First-principles data

CoFe3 (space group P4/nmm, tetragonal)
functional: r2SCAN
energy above the convex hull: 0.0 meV per atom
energy of cohesion: 4.81 eV/atom
N(EF): 0.38 per eV per atom
unrenormalised electronic heat capacity coefficient: 3.56 mJ/(mol K²)
ρ_calc: 8.17 g/cm^3

GaAl3Sb4 (space group P-43m)
functional: r2SCAN+rVV10
vibrational entropy S_vib at T = 50 K: 38.4 J/(mol K)
vibrational entropy S_vib at T = 100 K: 100.0 J/(mol K)
vibrational entropy S_vib at T = 200 K: 199.2 J/(mol K)
vibrational entropy S_vib at T = 298 K: 269.6 J/(mol K)
vibrational entropy S_vib at T = 600 K: 402.4 J/(mol K)
vibrational entropy S_vib at T = 1000 K: 503.2 J/(mol K)

Co2SrGe2 (space group I4/mmm, tetragonal)
functional: PBEsol+DMFT
γ: 6.110 mJ/(mol K²)

Sn2Co3Nb2 (space group R3m, rhombohedral)
functional: PBEsol+DMFT
γ: 58.142 mJ/(mol K²)

Al3Sr3Ge2SbO14 (space group P321, trigonal)
functional: r2SCAN
constant-volume heat capacity at 50 K: 69 J/(mol K)
constant-volume heat capacity at 100 K: 177 J/(mol K)
constant-volume heat capacity at 200 K: 324 J/(mol K)
constant-volume heat capacity at 298 K: 414 J/(mol K)
constant-volume heat capacity at 600 K: 520 J/(mol K)
constant-volume heat capacity at 1000 K: 552 J/(mol K)

ZnIr2Mo (space group Cmmm, orthorhombic)
functional: PBEsol+DMFT
γ: 5.020 mJ/(mol K²)

Al4Ti (space group I4/mmm, tetragonal)
functional: PET-OMAD-S (machine-learned potential)
lowest q = 0 optical phonon frequency ν_opt (minus sign if imaginary): 75.84 1/cm
orientation-averaged linear thermal expansion coefficient αL(300 K): 18.63 10⁻⁶/K
Gruneisen gamma at 300 K: 2.001
isobaric heat capacity at 300 K: 117.20 J/(mol K)
298.15 K entropy: 131.10 J/(mol K)

Hf3TiO2 (space group C2/m), on the lattice of Hf3ZrO2
functional: PBEsol+DMFT
γ: 5.316 mJ/(mol K²)

NiPt3 (space group P4/mmm, tetragonal), -0.8% strain applied along the [001] axis
functional: PBEsol+DMFT
γ: 21.172 mJ/(mol K²)

InRuSc2 (space group P4/mmm, tetragonal)
functional: PBEsol+DMFT
γ: 3.204 mJ/(mol K²)

Bi2SrAs2 (space group R-3m, rhombohedral)
functional: r2SCAN+rVV10
energy above the convex hull: 138 meV per atom
energy of cohesion: 3.06 eV/atom
N(EF): 0.30 per eV per atom
unrenormalised electronic heat capacity coefficient: 3.50 mJ/(mol K²)
ρ_calc: 7.24 g/cm^3
ΔHf (incl. SOC): -0.405 eV/atom

hexagonal cupric selenide (CuSe)
functional: r2SCAN
energy above the convex hull: 22 meV per atom
energy of cohesion: 3.39 eV/atom
N(EF): 0.29 per eV per atom
unrenormalised electronic heat capacity coefficient: 1.36 mJ/(mol K²)
ρ_calc: 5.95 g/cm^3
expt.: cohesive energy 603 kJ/mol (heats of formation), density 5.99 g/cm³ (298 K)